First-principles data

compound, symmetry, theory, result
FeCuC₅N₆O, "I4mm, tetragonal", DFT-PBEsol, volume of the conventional unit cell (28 atoms) 538.4 Å³
LaYLu2O6, Pmn21, MACE-MPA-0 (machine-learned potential), conventional cell volume (Z = 2) 282.4 Å³; volume per atom 14.12 Å³